Calculated properties

MACE-MPA-0 (machine-learned potential) predicts that Ba3HfO9Pb2 [P4/mmm, tetragonal] has a unit cell volume (Z = 1) of 238.2 Å³ and a volume per atom of 15.88 Å³.
r²SCAN gives AgInSeSnTe3 [P1, triclinic] a volume of the unit cell (Z = 1) of 235.5 Å³.